Computed values

[r2SCAN+rVV10] BiZnBa₂As (P2₁/m): unit cell volume (10 atoms) = 355.3 Å³